Simulation summary

Crystal; Space group; Case; Theory; Calculated E_gap [eV]
KBaMnO4; Pnma; -; HSE06 hybrid DFT; 3.50
ordered ScTe0.75Se0.25; Cmmm; -; r2SCAN meta-GGA; 0.00
K3Sr2MoO6; C2/m; -; HSE06 hybrid DFT; 2.00
La2CdGeO6; R-3; -; HSE06 hybrid DFT; 4.74
ZrHf2Zn3; P4/mmm; -; HSE06 hybrid DFT; 0.00
Cd6Cu; R-3; on the lattice of Ag6Cu; r2SCAN+SOC; 0.00
Nb3Te2; C2/m; -; r2SCAN+rVV10; 0.00
Th(BH4)3; Fm-3c; -; HSE06 hybrid DFT; 0.00